First-principles data

Ca2Pd2Si [#71]
functional: r²SCAN
distance to the convex hull: 39 meV per atom
atomization energy per atom: 4.20 eV atom⁻¹
N(EF): 0.43 per eV per atom
γ_bare: 5.00 mJ/(mol K²)
theoretical density: 5.15 g/cm^3

Mn2PtTe6 [P-31m]
functional: r2SCAN+rVV10
distance to the convex hull: 28 meV per atom
atomization energy per atom: 3.51 eV atom⁻¹
N(EF): 0.38 per eV per atom
γ_bare: 8.01 mJ/(mol K²)
theoretical density: 7.56 g/cm^3
formation energy E_f calculated with spin–orbit coupling (SOC): -0.381 eV atom⁻¹

Rb3CdCr2Cl9 [#164]
functional: r2SCAN+U+rVV10
distance to the convex hull: 18 meV per atom
N(EF): 0.09 per eV per atom
γ_bare: 3.1 mJ/(mol K²)
theoretical density: 3.45 g/cm^3

HfTiN2 [#194]
functional: r²SCAN
distance to the convex hull: 51 meV per atom
atomization energy per atom: 7.03 eV atom⁻¹
N(EF): 0.03 per eV per atom
γ_bare: 0.32 mJ/(mol K²)
theoretical density: 9.88 g/cm^3
formation energy E_f calculated with spin–orbit coupling (SOC): -1.878 eV atom⁻¹

La2Au3Ga [#44]
functional: r²SCAN
distance to the convex hull: 66 meV per atom
atomization energy per atom: 4.32 eV atom⁻¹
N(EF): 0.71 per eV per atom
γ_bare: 10.02 mJ/(mol K²)
theoretical density: 10.44 g/cm^3
formation energy E_f calculated with spin–orbit coupling (SOC): -0.853 eV atom⁻¹

W2Cr3Mn [R-3m]
functional: r²SCAN
distance to the convex hull: 234 meV per atom
atomization energy per atom: 4.70 eV atom⁻¹
N(EF): 0.82 per eV per atom
γ_bare: 11.64 mJ/(mol K²)
theoretical density: 12.35 g/cm^3
formation energy E_f calculated with spin–orbit coupling (SOC): 0.238 eV atom⁻¹

Ba2Au3Sn [#25]
functional: r²SCAN
distance to the convex hull: 42 meV per atom
atomization energy per atom: 3.70 eV atom⁻¹
N(EF): 0.37 per eV per atom
γ_bare: 5.28 mJ/(mol K²)
theoretical density: 9.25 g/cm^3
formation energy E_f calculated with spin–orbit coupling (SOC): -0.764 eV atom⁻¹

Sc2CoCu [#225]
functional: r²SCAN
distance to the convex hull: 40 meV per atom
atomization energy per atom: 4.42 eV atom⁻¹
N(EF): 0.53 per eV per atom
γ_bare: 4.96 mJ/(mol K²)
theoretical density: 5.40 g/cm^3